Formula	Symmetry	System	Method	Remark	Result
Cd₂SnO₄	Pbam	shear strain of +3.6% between the [001] and [010] directions	HSE06	without LO-TO splitting	ω_max(Γ) 625 1/cm
GaHfN	P3m1	-	r2SCAN	-	average volume per atom 14.3 A^3/atom
Hf₄GaSb	P4/mcc	-	r2SCAN	-	interband ε2 at 3 eV 15; interband ε2 at 5 eV 8.1
Nb3SBr7	P3m1	O on Br's site, site 3d at 0.83 0.17 0.73, in the growth that favours it most	r2SCAN+rVV10 with HSE06 band edges	-	defect formation energy E^f for a mid-gap Fermi level 0.81 eV
Co2V3W(PO4)6	P1	-	r2SCAN+U shifted to the HSE06 gap	-	long-wavelength refractive index 1.82; ε∞ 3.31; index of refraction n for 589 nm light 1.96; static electronic birefringence 0.051; birefringence value (Δn) at λ = 589 nm 0.122; photon energy hν at the 1 per micron onset of direct absorption 2.16 eV
Li₂GeO₃	Cmc2₁	-	HSEsol	the highest polar mode's	transverse optical phonon frequency at the Γ point 833 1/cm
RbNaScF₅	C2/c	-	HSE06	-	theoretical minimum direct band gap 8.77 eV; theoretical band gap including spin-orbit coupling 8.75 eV
C₅H₄BaN₂O₅	P1̄	-	r2SCAN+rVV10	-	ΔEf -0.99 eV per atom